Within r2SCAN+SOC, LiScGe2O6 (space group P21/c) is found to have a spin-orbit-induced spin splitting in the valence band of 0.00 meV, a k-linear spin-splitting coefficient of the valence band of 0.00 eV Å, a spin splitting of the conduction band of 0.00 meV and a spin-splitting parameter α of the conduction band of 0.00 eV Å.
PtAgTlH6 (space group P312) was studied in r2SCAN+SOC, where its spin-orbit-induced spin splitting in the valence band equals 280 meV and its spin splitting of the conduction band equals 220 meV.
WO<sub>2</sub>IBr (space group Cc, #9) was studied in r2SCAN+SOC, where its spin-orbit-induced spin splitting in the valence band equals 2 meV, its k-linear spin-splitting coefficient of the valence band equals 0.07 eV Å, its spin splitting of the conduction band equals 0.00 meV and its spin-splitting parameter α of the conduction band equals 0.11 eV Å.
ordered Zr<sub>0.5</sub>Ti<sub>0.5</sub>S<sub>2</sub> (space group P-3m1, #164) was studied in r2SCAN+SOC, where its spin-orbit-induced spin splitting in the valence band equals 0.00 meV, its k-linear spin-splitting coefficient of the valence band equals 0.00 eV Å, its spin splitting of the conduction band equals 0.00 meV and its spin-splitting parameter α of the conduction band equals 0.00 eV Å.
Rb<sub>2</sub>ZrSe<sub>3</sub> (space group Cmcm, #63) was studied in r2SCAN+SOC, where its spin-orbit-induced spin splitting in the valence band equals 0.00 meV, its k-linear spin-splitting coefficient of the valence band equals 0.00 eV Å, its spin splitting of the conduction band equals 0.00 meV and its spin-splitting parameter α of the conduction band equals 0.00 eV Å.
FrCdP (space group P4/nmm) was studied in r2SCAN+SOC, where its spin-orbit-induced spin splitting in the valence band equals 0.00 meV, its k-linear spin-splitting coefficient of the valence band equals 0.00 eV Å, its spin splitting of the conduction band equals 0.00 meV and its spin-splitting parameter α of the conduction band equals 0.00 eV Å.
Ag<sub>2</sub>Ge<sub>3</sub>Te<sub>4</sub> (space group C2/m, #12) was studied in r2SCAN+SOC, where its spin-orbit-induced spin splitting in the valence band equals 0.00 meV, its k-linear spin-splitting coefficient of the valence band equals 0.00 eV Å, its spin splitting of the conduction band equals 0.00 meV and its spin-splitting parameter α of the conduction band equals 0.00 eV Å.
NaAgF6 (space group R-3) was studied in r2SCAN+SOC, where its spin-orbit-induced spin splitting in the valence band equals 0.00 meV, its k-linear spin-splitting coefficient of the valence band equals 0.00 eV Å, its spin splitting of the conduction band equals 0.00 meV and its spin-splitting parameter α of the conduction band equals 0.00 eV Å.
Within r2SCAN+SOC, LiBa2GaS4 (space group P21/m) is found to have a spin-orbit-induced spin splitting in the valence band of 0.00 meV, a k-linear spin-splitting coefficient of the valence band of 0.00 eV Å, a spin splitting of the conduction band of 0.00 meV and a spin-splitting parameter α of the conduction band of 0.00 eV Å.
Within r2SCAN+SOC, C<sub>2</sub>H<sub>3</sub>Cl<sub>3</sub> (space group P2<sub>1</sub>/c, #14) is found to have a spin-orbit-induced spin splitting in the valence band of 0.00 meV, a k-linear spin-splitting coefficient of the valence band of 0.00 eV Å, a spin splitting of the conduction band of 0.00 meV and a spin-splitting parameter α of the conduction band of 0.00 eV Å.
Ag2HgSiS4 (space group I-42m) was studied in r2SCAN+SOC, where its spin-orbit-induced spin splitting in the valence band equals 4 meV, its k-linear spin-splitting coefficient of the valence band equals 0.18 eV Å and its spin splitting of the conduction band equals 0.00 meV.
C<sub>14</sub>H<sub>26</sub>MgO<sub>20</sub>S<sub>2</sub> (space group P-1, #2) was studied in r2SCAN+SOC, where its spin-orbit-induced spin splitting in the valence band equals 0.00 meV, its k-linear spin-splitting coefficient of the valence band equals 0.00 eV Å, its spin splitting of the conduction band equals 0.00 meV and its spin-splitting parameter α of the conduction band equals 0.00 eV Å.
Within r2SCAN+SOC, Cd<sub>2</sub>ClF<sub>3</sub> (space group Cmcm, #63) is found to have a spin-orbit-induced spin splitting in the valence band of 0.00 meV, a k-linear spin-splitting coefficient of the valence band of 0.00 eV Å, a spin splitting of the conduction band of 0.00 meV and a spin-splitting parameter α of the conduction band of 0.00 eV Å.
LiIn3Cl6 (space group Fm-3m) was studied in r2SCAN+SOC, where its spin-orbit-induced spin splitting in the valence band equals 0.00 meV, its k-linear spin-splitting coefficient of the valence band equals 0.00 eV Å, its spin splitting of the conduction band equals 0.00 meV and its spin-splitting parameter α of the conduction band equals 0.00 eV Å.
CaAu<sub>2</sub>F<sub>12</sub> (space group P-4m2, #115) was studied in r2SCAN+SOC, where its spin-orbit-induced spin splitting in the valence band equals 0.00 meV and its spin splitting of the conduction band equals 0.00 meV.
C<sub>12</sub>H<sub>7</sub>FeNO<sub>3</sub>S<sub>3</sub> (space group P2<sub>1</sub>, #4) was studied in r2SCAN+SOC, where its spin-orbit-induced spin splitting in the valence band equals 0.00 meV and its spin splitting of the conduction band equals 0.00 meV.
Be<sub>3</sub>(AsO<sub>4</sub>)<sub>2</sub>·2H<sub>2</sub>O (space group C2/c, #15) was studied in r2SCAN+SOC, where its spin-orbit-induced spin splitting in the valence band equals 0.00 meV, its k-linear spin-splitting coefficient of the valence band equals 0.00 eV Å, its spin splitting of the conduction band equals 0.00 meV and its spin-splitting parameter α of the conduction band equals 0.00 eV Å.
Within r2SCAN+SOC, NaLi<sub>2</sub>BiBr<sub>6</sub> (space group R3, #146) is found to have a spin-orbit-induced spin splitting in the valence band of 120 meV, a spin splitting of the conduction band of 58 meV and a spin-splitting parameter α of the conduction band of 0.27 eV Å.
Rb2AgRhBr6 (space group P-3m1) was studied in r2SCAN+SOC, where its spin-orbit-induced spin splitting in the valence band equals 0.00 meV, its k-linear spin-splitting coefficient of the valence band equals 0.00 eV Å, its spin splitting of the conduction band equals 0.00 meV and its spin-splitting parameter α of the conduction band equals 0.00 eV Å.
Within r2SCAN+SOC, C<sub>10</sub>H<sub>8</sub>F<sub>3</sub>NO<sub>3</sub>S (space group P2<sub>1</sub>, #4) is found to have a spin-orbit-induced spin splitting in the valence band of 0.00 meV, a spin splitting of the conduction band of 4 meV and a spin-splitting parameter α of the conduction band of 0.06 eV Å.
MgSeO4 (space group Pnma) was studied in r2SCAN+SOC, where its spin-orbit-induced spin splitting in the valence band equals 0.00 meV, its k-linear spin-splitting coefficient of the valence band equals 0.00 eV Å, its spin splitting of the conduction band equals 0.00 meV and its spin-splitting parameter α of the conduction band equals 0.00 eV Å.
Within r2SCAN+SOC, RuSe<sub>2</sub> (space group Pa-3, #205) is found to have a spin-orbit-induced spin splitting in the valence band of 0.00 meV, a k-linear spin-splitting coefficient of the valence band of 0.00 eV Å, a spin splitting of the conduction band of 0.00 meV and a spin-splitting parameter α of the conduction band of 0.00 eV Å.
RbKHgCl<sub>4</sub> (space group P2<sub>1</sub>/m, #11) was studied in r2SCAN+SOC, where its spin-orbit-induced spin splitting in the valence band equals 0.00 meV, its k-linear spin-splitting coefficient of the valence band equals 0.00 eV Å, its spin splitting of the conduction band equals 0.00 meV and its spin-splitting parameter α of the conduction band equals 0.00 eV Å.
Zn2ICl3 (space group Pmm2) was studied in r2SCAN+SOC, where its spin-orbit-induced spin splitting in the valence band equals 0.00 meV, its k-linear spin-splitting coefficient of the valence band equals 0.07 eV Å, its spin splitting of the conduction band equals 0.00 meV and its spin-splitting parameter α of the conduction band equals 0.09 eV Å.
Within r2SCAN+SOC, Na<sub>3</sub>AcBi<sub>2</sub>Se<sub>6</sub> (space group C2/m, #12) is found to have a spin-orbit-induced spin splitting in the valence band of 0.00 meV, a k-linear spin-splitting coefficient of the valence band of 0.00 eV Å, a spin splitting of the conduction band of 0.00 meV and a spin-splitting parameter α of the conduction band of 0.00 eV Å.
Within r2SCAN+SOC, K<sub>2</sub>PbHgF<sub>8</sub> (space group P2/m, #10) is found to have a spin-orbit-induced spin splitting in the valence band of 0.00 meV, a k-linear spin-splitting coefficient of the valence band of 0.00 eV Å, a spin splitting of the conduction band of 0.00 meV and a spin-splitting parameter α of the conduction band of 0.00 eV Å.
Ag<sub>5</sub>VS<sub>4</sub>Cl<sub>2</sub> (space group Amm2, #38) was studied in r2SCAN+SOC, where its spin-orbit-induced spin splitting in the valence band equals 0.00 meV, its k-linear spin-splitting coefficient of the valence band equals 0.09 eV Å and its spin splitting of the conduction band equals 0.00 meV.
Within r2SCAN+SOC, Cs2LiYAt6 (space group Fm-3m, cubic) is found to have a spin-orbit-induced spin splitting in the valence band of 0.00 meV, a k-linear spin-splitting coefficient of the valence band of 0.00 eV Å, a spin splitting of the conduction band of 0.00 meV and a spin-splitting parameter α of the conduction band of 0.00 eV Å.
Ca<sub>2</sub>BiTaO<sub>6</sub> (space group P2<sub>1</sub>/m, #11) was studied in r2SCAN+SOC, where its spin-orbit-induced spin splitting in the valence band equals 0.00 meV, its k-linear spin-splitting coefficient of the valence band equals 0.00 eV Å, its spin splitting of the conduction band equals 0.00 meV and its spin-splitting parameter α of the conduction band equals 0.00 eV Å.
SrTe2O6 (space group P312) was studied in r2SCAN+SOC, where its spin-orbit-induced spin splitting in the valence band equals 5 meV, its spin splitting of the conduction band equals 0.00 meV and its spin-splitting parameter α of the conduction band equals 0.07 eV Å.
Within r2SCAN+SOC, CsP<sub>5</sub> (space group Pmc2<sub>1</sub>, #26) is found to have a spin-orbit-induced spin splitting in the valence band of 3 meV and a spin splitting of the conduction band of 0.00 meV.
Within r2SCAN+SOC, K2SnBr6 (space group P21/c) is found to have a spin-orbit-induced spin splitting in the valence band of 0.00 meV, a k-linear spin-splitting coefficient of the valence band of 0.00 eV Å, a spin splitting of the conduction band of 0.00 meV and a spin-splitting parameter α of the conduction band of 0.00 eV Å.